Simulation summary

Compound, Symmetry, Method, Result
SrCeScO4, Cmc21, r2SCAN+U, magnitude of the Sc quadrupole coupling constant 19.5 MHz; position of the highest-frequency peak in the scandium NQR spectrum 4.04 MHz
RbCoMoCl6, C2, r2SCAN+U+rVV10, magnitude of the Co quadrupole coupling constant 84.3 MHz; position of the highest-frequency peak in the cobalt NQR spectrum 18.1 MHz; Mo-site Vzz 0.74 ×10²¹ V/m²; molybdenum electric field gradient (EFG) asymmetry parameter 0.29; magnitude of the Mo quadrupole coupling constant 0.394 MHz; position of the highest-frequency peak in the molybdenum NQR spectrum 0.116 MHz
ordered Mg0.5Zn0.5Pd2, "C2/m, #12", r2SCAN, magnitude of the Zn quadrupole coupling constant 2.55 MHz; position of the highest-frequency peak in the zinc NQR spectrum 0.738 MHz
Ca2RhRuSi2, "P-4m2, #115", r2SCAN, magnitude of the Ru quadrupole coupling constant 50.7 MHz; position of the highest-frequency peak in the ruthenium NQR spectrum 15.2 MHz; Rh-site Vzz 5.69 ×10²¹ V/m²; rhodium electric field gradient (EFG) asymmetry parameter 0.00; Si-site Vzz -0.73 ×10²¹ V/m²; silicon electric field gradient (EFG) asymmetry parameter 0.55